Calculated properties

We ran AFQMC on cohesion (with the RPA's size correction) on RbGeH (space group #11) and found that its atomisation energy per atom calculated with AFQMC is 2.571 eV/atom and its relative correlation contribution to the cohesive energy is 41 %.
Experiment gives AlSb (F-43m) a cohesive energy of 3.3 eV per atom (zincblende). We ran AFQMC on cohesion (with the RPA's size correction) on AlSb (space group F-43m) and found that its atomisation energy per atom calculated with AFQMC is 3.487 eV/atom and its relative correlation contribution to the cohesive energy is 47 %.